Calculated properties

K₂TeO₃ (No. 147) / r2SCAN meta-GGA / energy above the ground-state hull: 0.0 meV per atom / cohesive energy: 3.72 eV/atom / calculated density: 3.49 g cm⁻³ / formation energy with SOC: -1.626 eV/atom
PuTlNa₂Br₆ (No. 146) / r²SCAN+rVV10 / energy above the ground-state hull: 50 meV per atom / cohesive energy: 3.37 eV/atom / calculated density: 4.90 g cm⁻³ / formation energy with SOC: -1.623 eV/atom
Rb2NaSbCl6 (P21/c) / r²SCAN+rVV10 / energy above the ground-state hull: 9 meV per atom / cohesive energy: 3.17 eV/atom / calculated density: 3.02 g cm⁻³ / formation energy with SOC: -1.816 eV/atom
UCeBr₂Cl₄ (No. 6) / r²SCAN+U / energy above the ground-state hull: 0.0 meV per atom / calculated density: 5.06 g cm⁻³
Fe₂Ra₂OSe₂F₂ (No. 139) / r2SCAN meta-GGA / energy above the ground-state hull: 56 meV per atom / cohesive energy: 4.67 eV/atom / calculated density: 7.10 g cm⁻³ / formation energy with SOC: -2.230 eV/atom
SnNa₂Se₃ (No. 14) / r²SCAN+rVV10 / energy above the ground-state hull: 28 meV per atom / cohesive energy: 3.23 eV/atom / calculated density: 4.07 g cm⁻³ / formation energy with SOC: -0.919 eV/atom [experimental value: SnNa2Se3 (monoclinic): density 3.92 g/cm³ (experimental density)]
GaSO₄F (No. 2) / r2SCAN meta-GGA / energy above the ground-state hull: 0.0 meV per atom / cohesive energy: 4.44 eV/atom / calculated density: 3.83 g cm⁻³
CrFeO₃ (No. 148) / r²SCAN+U / energy above the ground-state hull: 5 meV per atom / calculated density: 5.21 g cm⁻³ [experimental value: CrFeO3 (R-3c): density 5 g/cm³]
MnRb₂GeTe₄ (No. 121) / r²SCAN+rVV10 / energy above the ground-state hull: 0.0 meV per atom / cohesive energy: 3.14 eV/atom / calculated density: 4.92 g cm⁻³ / formation energy with SOC: -0.735 eV/atom
MoNpScO₆ (No. 102) / r²SCAN+U / energy above the ground-state hull: 134 meV per atom / calculated density: 6.86 g cm⁻³
FeKP₂S₇ (No. 5) / r2SCAN meta-GGA / energy above the ground-state hull: 0.0 meV per atom / cohesive energy: 3.56 eV/atom / calculated density: 2.37 g cm⁻³
FeSc2VO6 (P1) / r²SCAN+U / energy above the ground-state hull: 49 meV per atom / calculated density: 4.43 g cm⁻³
HfCaO₃ (No. 127) / r2SCAN meta-GGA / energy above the ground-state hull: 71 meV per atom / cohesive energy: 6.98 eV/atom / calculated density: 6.83 g cm⁻³ / formation energy with SOC: -3.581 eV/atom [experimental value: HfCaO3 (Pnma): formation enthalpy -3.687 eV/atom (298 K)]
HfAgTlCl₆ (No. 163) / r²SCAN+rVV10 / energy above the ground-state hull: 46 meV per atom / cohesive energy: 3.86 eV/atom / calculated density: 4.45 g cm⁻³ / formation energy with SOC: -1.607 eV/atom
UCeKS₄ (No. 74) / r²SCAN+rVV10 / energy above the ground-state hull: 109 meV per atom / cohesive energy: 5.29 eV/atom / calculated density: 4.18 g cm⁻³ / formation energy with SOC: -1.904 eV/atom
AgGaO2 (I-42d) / r2SCAN meta-GGA / energy above the ground-state hull: 88 meV per atom / cohesive energy: 4.18 eV/atom / calculated density: 6.43 g cm⁻³